{"compound": "CsKH2", "space_group": "R3m", "method": "MS2", "conventional cell volume (hexagonal axes, 12 atoms) [Å³]": 320.3}
{"compound": "Sn3P4", "space_group": "P-43m", "method": "revTPSS", "conventional cell volume [Å³]": 173.9, "number of atoms in the cell": 7}
{"compound": "Sc4SeS2", "space_group": "R-3m, rhombohedral", "method": "r2SCAN+rVV10", "conventional cell volume (hexagonal axes, 21 atoms) [Å³]": 411.8}
{"compound": "Zr4Sc2C3", "space_group": "C2/m, monoclinic", "method": "PET-MAD-S 1.6 (machine-learned potential)", "conventional cell volume (18 atoms) [Å³]": 318.7}
{"compound": "MgHg3Te4", "space_group": "R3m, rhombohedral", "method": "DFT (PBEsol)", "conventional cell volume (hexagonal axes) [Å³]": 821.3, "number of atoms in the cell": 24}
{"compound": "Nd3PtCl3", "space_group": "I4132", "method": "r2SCAN+rVV10", "conventional cell volume (56 atoms) [Å³]": 1595}
{"compound": "Cs2Ni5Al2V2O14", "space_group": "P-1, triclinic", "method": "r2SCAN+U+rVV10", "conventional cell volume [Å³]": 328.5, "number of formula units Z": 1, "volume per atom [Å³]": 13.14}
{"compound": "Cd6SSe5", "space_group": "P3m1, trigonal", "method": "PET-OMat-S+D3(BJ) (machine-learned potential)", "conventional cell volume [Å³]": 337.4, "number of atoms in the cell": 12, "volume per atom [Å³]": 28.11}
{"compound": "LiInAs", "space_group": "P-3m1, trigonal", "method": "PBEsol+D3(BJ)", "conventional cell volume (Z = 2) [Å³]": 131.4}
{"compound": "rock-salt SnSe", "space_group": "Fm-3m", "method": "r2SCAN meta-GGA", "conventional cell volume (8 atoms) [Å³]": 218.5}
{"compound": "GaAlPSb", "space_group": "P-4m2, tetragonal", "method": "DFT (PBEsol)", "conventional cell volume [Å³]": 194.6, "number of formula units Z": 2}
{"compound": "MnIr", "space_group": "Pmma", "method": "DFT (PBEsol)", "conventional cell volume [Å³]": 49.73, "number of formula units Z": 2}
{"compound": "Bi3Ga5O12", "space_group": "Ia-3d, cubic", "method": "HSE06 hybrid DFT", "conventional cell volume (Z = 8) [Å³]": 1966}
{"compound": "Cd3MnTe4", "space_group": "Pmm2, orthorhombic", "method": "r2SCAN+rVV10", "conventional cell volume (Z = 1) [Å³]": 269.0, "volume per atom [Å³]": 33.63}
{"compound": "Sc5InN6", "space_group": "C2/m, monoclinic", "method": "PET-OMAD-S (machine-learned potential)", "conventional cell volume [Å³]": 273.0, "number of atoms in the cell": 24, "volume per atom [Å³]": 11.37}
{"compound": "GaAsSe", "space_group": "Pnma, orthorhombic", "method": "vdW-DF3-opt2", "conventional cell volume (12 atoms) [Å³]": 293.4, "volume per atom [Å³]": 24.45}